Calculations on potassium lithium selenide (KLiSe) (P4/nmm) (carriers: electrons) with full matrix elements in PBEsol, on HSE06's bands yield a full-matrix-element electron mobility of 81 cm2/V·s. With SCAN, we obtain for B1 cadmium oxide a DOS within ~0.2 eV of EF of 0.015 states/eV per atom. With DFT (r2SCAN), we obtain for EuMg2Ge2 (P4/mmm) a site magnetic moment (max.) of 6.81 μ_B, a spontaneous magnetization of 0.00 T, an abs((N_↑ − N_↓)/(N_↑ + N_↓)) at EF of 0.0 % and a min(E_non-FM) − EFM of -19 meV per magnetic atom. Calculations on fcc iridium (Fm3̄m) (+1.8% shear, axes [001] and [110]) with MEAM (force field) yield a strain energy per atom of 3.857 meV atom⁻¹ and a shear stress τ of 4.851 GPa. With DFT (r2SCAN), we obtain for NiAs-type SnCu (P63/mmc) (+2% uniaxial strain along [0001]) a resistivity–mean free path product in the basal plane of 8.656 10⁻¹⁶ Ω m², a ρ0λ along c of 10.43 10⁻¹⁶ Ω m², a strain energy per atom of 2.830 meV atom⁻¹ and a σ_uniaxial (tensile > 0) of 2.438 GPa. Calculations on LiBrF₄ (P1̄) with DFT (r2SCAN) yield a bulk modulus of 9 GPa. Calculations on y-yttrium disilicate (-2% [100] uniaxial strain) with DFT (PBEsol) (remark: doubtful) yield a hole effective mass (harmonic mean over directions) of 4.015 mₑ. With r2SCANh, we obtain for WOBr₃ (tungsten oxytribromide) (C2) a formation energy from the elements of -1.08 eV/atom. In experiments on WOBr3 (phase not stated), the formation enthalpy is -527 kJ/mol (single crystal).